1. monoclinic C$_{6}$H$_{6}$CdCl$_{2}$N$_{4}$ [P2$_{1}$/c]: r²SCAN+rVV10 EFG V$_{zz}$ (Cd) 7.20 ×10²¹ V/m², Cd quadrupolar asymmetry parameter η$_{Q}$ 0.77
2. monoclinic InNi$_{2}$Y$_{4}$Ge$_{4}$ [C2/m]: r2SCAN ε″ (interband, 3 eV) 15, ε″ (interband, 5 eV) 8.6